Mg5Ni2O8 (P-3m1)
functional: r2SCAN meta-GGA
bulk modulus: 102 GPa

Ga4NP2As (R3m)
functional: DFT (PBEsol)
lowest optical phonon at the zone centre (negative if imaginary): 55.04 cm⁻¹

MnCr2VTe6 (R3)
functional: r²SCAN+rVV10
plasma frequency: 1.35 eV
rms Fermi velocity: 1.92 ×10⁵ m/s
resistivity times mean free path: 57.5 ×10⁻¹⁶ Ω m²
lowest plasma frequency: 1.32 eV
highest plasma frequency: 1.42 eV
resistivity times mean free path along best axis: 57.4 ×10⁻¹⁶ Ω m²

BaMg2Ga (P4/nmm)
functional: r2SCAN meta-GGA
reflectance (450 nm): 58 %
reflectance (550 nm): 63 %
reflectance (633 nm): 61 %
reflectance (650 nm): 61 %

AgSn3Te4 (P2/c)
functional: r²SCAN+rVV10
resistivity times mean free path along worst axis: 27.1 ×10⁻¹⁶ Ω m²

Hf2Ni9Cu (P4/mmm)
functional: r²SCAN + spin-orbit coupling
orbital moments (spins along c, Hf): -0.002 μB
orbital moments (spins along c, Cu): 0.004 μB
orbital moments (spins along a, Hf): -0.002 μB
orbital moments (spins along a, Cu): 0.001 μB

TiSnO3 (P21/m), Sn self-interstitial (Sn_i), in the growth that favours it most
functional: r²SCAN+rVV10 with HSE06 band edges
remark: further charges may be stable
formation energy with Fermi level in mid gap: 3.36 eV

HfMn4Sn (F-43m)
functional: r2SCAN meta-GGA
mean Bader charge (Hf): 1.29 e
mean Bader charge (Mn): -0.21 e
mean Bader charge (Sn): -0.45 e

Cd3ZnSe2Te2 (Pm), I substituting for Se (next to 3 Cd and 1 Zn), 1 in 8
functional: HSE06 hybrid DFT
remark: doubtful: it includes the strain energy of another functional's geometry
substitution energy: 1.56 eV

Ba4Mg3Ga (P4/mmm)
functional: r2SCAN meta-GGA
energy of formation: -0.13 eV per atom

FeRu2In (R-3m)
functional: PBEsol+DMFT
largest lasting moment of a d shell in the paramagnet: 2.683 μB
largest instantaneous moment of a d shell: 2.889 μB

chalcopyrite MgSiAs2 (I-42d), no spin
functional: r²SCAN+rVV10
density: 3.63 g/cm³
cohesive energy: 3.60 eV/atom

CaY2SnO6 (R3)
functional: r2SCAN meta-GGA
volume: 13.9 Å³ per atom

monoclinic zirconium dioxide (P21/c), Ti–C defect pair (Ti_Zr–C_O)
functional: r2SCAN meta-GGA
remark: the host may rearrange around C_O–Ti_Zr(+6); C_O–Ti_Zr(+6) may not be converged
metastable transition level above valence band (+6/+5): 2.33 eV

UB2O6 (C2/c), electrons
functional: HSE06 + spin-orbit coupling
remark: The electrons are so heavy that they may hop rather than move in bands, which the calculation assumes
highest power factor over relaxation time (300 K): 1.6 ×10¹⁰ W/(m K² s)
highest power factor over relaxation time (600 K): 1.8 ×10¹⁰ W/(m K² s)
highest power factor over relaxation time (900 K): 1.6 ×10¹⁰ W/(m K² s)

Ba3Cd2As4 (C2/m), (20-1) surface, ending in half a plane of Ba over As
functional: r²SCAN+rVV10
surface energy: 0.63 J/m²